YScIn2N4 [Pmm2], -1% uniaxial strain along [001]; DFT (r2SCAN); first-shell N bond distance (max.): 2.413 angstrom; avg. transverse strain εT: 0.235 %